First-principles data

| Compound | Space group | Case | Theory | Remark | Result |
|---|---|---|---|---|---|
| GaHPo | Cm | - | r²SCAN+SOC | - | spin splitting of the valence band 0.00 meV; valence-band spin-splitting constant 0.06 eV Å; spin-orbit-induced spin splitting in the conduction band 390 meV; conduction-band spin-splitting coefficient α 3.0 eV Å |
| AgScSe2 | P-3m1 | Nd on Ag's site | r²SCAN with HSE06 band edges | further charges may be stable; 4f levels left out | (+1/+2) thermodynamic transition level above the valence band edge 1.46 eV; (+1/+2) thermodynamic transition level below the conduction band edge 0.06 eV |
| ordered MgTe0.5Se0.5 | P3m1 | 300 K | r²SCAN+rVV10 | - | κL 12 W m⁻¹ K⁻¹; kL (no isotope scattering) 12 W m⁻¹ K⁻¹; κL at 100 nm grain size 6.0 W m⁻¹ K⁻¹; lattice thermal diffusivity (D_lat) 8.9 mm²/s; CV/V 1.30 MJ/(m³ K); heat-capacity-weighted anharmonic linewidth (% of frequency) 0.90 |
| FeCa4O5 | C2/m | 300 K | r²SCAN+U | - | phonon frequency at which cumulative κ_lat reaches 50% of the total 65 1/cm; phonon frequency at which cumulative κ_lat reaches 90% of the total 261 1/cm |